First-principles data

r2SCANh run on Zn8Ge8WTe7O48 (P312) finished: net magnetic moment = 0.00 μB/atom
DFT-r2SCAN run on RbLuO2 (R-3m, rhombohedral) finished: net magnetic moment = 0.00 μB/atom
r2SCAN+U run on Cu2FeI4 (I-42m, tetragonal) finished: net magnetic moment = 0.00 μB/atom
DFT-r2SCAN run on MgVIr2 (P4/mmm) finished: net magnetic moment = 0.16 μB/atom
DFT-r2SCAN run on SrCrReO6 (P312) finished: net magnetic moment = 0.00 μB/atom
DFT-r2SCAN run on AgPb2PuO6 (R3, rhombohedral) finished: net magnetic moment = 0.00 μB/atom
DFT-r2SCAN run on V2IrPd5 (Amm2, orthorhombic) finished: net magnetic moment = 0.00 μB/atom
HSEsol run on La2MnZnAs2S2 (P-4m2, tetragonal), -0.5% biaxial strain parallel to (100) finished: net magnetic moment = 0.00 μB/atom
DFT-r2SCAN run on BaZn3Al2 (P6/mmm, hexagonal) finished: net magnetic moment = 0.00 μB/atom
DFT-r2SCAN run on FeGa3As4 (P-4m2, tetragonal) finished: net magnetic moment = 0.00 μB/atom
DFT-r2SCAN run on Co6PdPt (Fm-3m, cubic) finished: net magnetic moment = 1.58 μB/atom
r2SCAN+rVV10 run on Cs2RhVS4 (Fddd, orthorhombic) finished: net magnetic moment = 0.00 μB/atom
DFT-r2SCAN run on CaCoH4 (Cmcm, orthorhombic) finished: net magnetic moment = 0.17 μB/atom
DFT-r2SCAN run on AlPO4 (P21) finished: net magnetic moment = 0.00 μB/atom
BLYP run on Hf3VN4 (Pmmm, orthorhombic) finished: net magnetic moment = 0.00 μB/atom
r2SCAN+rVV10 run on CsTlVS3 (P-1, triclinic) finished: net magnetic moment = 0.00 μB/atom
LAK run on monoclinic MoO2 (P21/c) (remark: in its own antiferromagnetic order) finished: net magnetic moment = 0.00 μB/atom
DFT-r2SCAN run on WAl (P4/nmm, tetragonal) finished: net magnetic moment = 0.00 μB/atom
LAK run on RbMoBr6 (R-3m, rhombohedral) finished: net magnetic moment = 0.12 μB/atom
DFT-r2SCAN run on ordered MnAs0.25P0.75 (Pmm2, orthorhombic) finished: net magnetic moment = 0.00 μB/atom
WC run on KLaFeCl6 (P312), on the lattice of KYFeCl6 finished: net magnetic moment = 0.44 μB/atom
mBEEF run on nickel metavanadate (C2/c, monoclinic) finished: net magnetic moment = 0.22 μB/atom
DFT-r2SCAN run on EuYPb6 (P4/mmm, tetragonal) finished: net magnetic moment = 0.00 μB/atom
DFT-r2SCAN run on LaHfN2 (Fd-3m, cubic) finished: net magnetic moment = 0.00 μB/atom
r2SCAN+U run on Cs2PuBr2Cl4 (I4/mmm, tetragonal) finished: net magnetic moment = 0.00 μB/atom
r2SCAN+U run on Ca2CoTaO6 (P2_1/m, monoclinic) finished: net magnetic moment = 0.00 μB/atom
DFT-r2SCAN run on Zr4MoC5 (R-3m, rhombohedral) finished: net magnetic moment = 0.00 μB/atom
DFT-r2SCAN run on BaCaNb2O6 (Pmn2_1, orthorhombic) finished: net magnetic moment = 0.00 μB/atom
r2SCAN+U run on BiWO4 (Cmcm) finished: net magnetic moment = 0.17 μB/atom
r2SCAN+D3(BJ) run on ordered VSe1.25S0.75 (Cm, monoclinic) finished: net magnetic moment = 0.35 μB/atom
DFT-r2SCAN run on MgCuP (F-43m) finished: net magnetic moment = 0.00 μB/atom
r2SCAN+D3(BJ) run on Mo4ReS9Te (Cm), -1.6% biaxial strain in the (001) plane finished: net magnetic moment = 0.05 μB/atom